DFT results

## Al3Mo4 in No. 139, neutral molybdenum-site vacancy (next to 5 Al and 9 Mo), 35 atoms per supercell
r2SCAN results
mean radial displacement of the defect's first coordination shell (positive outward): -0.031 Å
maximum displacement of a host atom from its unrelaxed position: 0.140 Å

## Fe8Mo3Sc in No. 156, neutral molybdenum-site vacancy (next to 12 Fe and 4 Mo), 36 atoms per supercell
r2SCAN results
remark: doubtful
mean radial displacement of the defect's first coordination shell (positive outward): -0.021 Å
maximum displacement of a host atom from its unrelaxed position: 0.078 Å

## PdSi2Y3Zn3 in No. 157, neutral yttrium-site vacancy, 27 atoms per supercell
r2SCAN results
mean radial displacement of the defect's first coordination shell (positive outward): -0.036 Å
maximum displacement of a host atom from its unrelaxed position: 0.084 Å

## Sr2Ir3AgGe4 in C222, neutral Ge vacancy (site 1 of 3), 30-atom cell
r2SCAN results
mean radial displacement of the defect's first coordination shell (positive outward): 0.056 Å
maximum displacement of a host atom from its unrelaxed position: 0.087 Å

## Hf2Zr3Sb3 in P63/mcm, neutral Sb-on-Zr antisite, 32-atom cell
r2SCAN results
mean radial displacement of the defect's first coordination shell (positive outward): -0.075 Å
maximum displacement of a host atom from its unrelaxed position: 0.208 Å

## LaNbO8Zr2 in No. 5, neutral zirconium-site vacancy (4-fold site), 24 atoms per supercell
r2SCAN results
mean radial displacement of the defect's first coordination shell (positive outward): 0.559 Å
maximum displacement of a host atom from its unrelaxed position: 1.206 Å

## Ba2O6RuTi in No. 123, neutral titanium on the ruthenium site, 40 atoms per supercell
r2SCAN results
mean radial displacement of the defect's first coordination shell (positive outward): -0.021 Å
maximum displacement of a host atom from its unrelaxed position: 0.033 Å

## MgPt6Al in P4/mmm, neutral Pt-on-Al antisite, 32-atom cell
r2SCAN results
mean radial displacement of the defect's first coordination shell (positive outward): 0.024 Å
maximum displacement of a host atom from its unrelaxed position: 0.026 Å

## Al2Ga2NP3 in No. 160, neutral phosphorus on the nitrogen site, 32 atoms per supercell
r2SCAN results
mean radial displacement of the defect's first coordination shell (positive outward): 0.264 Å
maximum displacement of a host atom from its unrelaxed position: 0.264 Å

## Y8PSe4S3 in R-3m, neutral P-on-Se antisite (site 1 of 2), 32-atom cell
r2SCAN results
mean radial displacement of the defect's first coordination shell (positive outward): -0.116 Å
maximum displacement of a host atom from its unrelaxed position: 0.117 Å

## PPd8Zn2 in No. 123, neutral phosphorus-site vacancy, 44 atoms per supercell
r2SCAN results
mean radial displacement of the defect's first coordination shell (positive outward): -0.037 Å
maximum displacement of a host atom from its unrelaxed position: 0.037 Å

## As2BiSb3Y6 in No. 2, neutral yttrium-site vacancy (next to 2 As, 1 Bi and 3 Sb), 36 atoms per supercell
r2SCAN results
mean radial displacement of the defect's first coordination shell (positive outward): -0.008 Å
maximum displacement of a host atom from its unrelaxed position: 0.170 Å

## Cd2SSe in Pmm2, neutral Se vacancy (site 1 of 3), 32-atom cell
r2SCAN results
mean radial displacement of the defect's first coordination shell (positive outward): -0.306 Å
maximum displacement of a host atom from its unrelaxed position: 0.826 Å

## Co2N2Sr in No. 140, neutral cobalt-site vacancy, 30 atoms per supercell
r2SCAN results
mean radial displacement of the defect's first coordination shell (positive outward): 0.208 Å
maximum displacement of a host atom from its unrelaxed position: 0.272 Å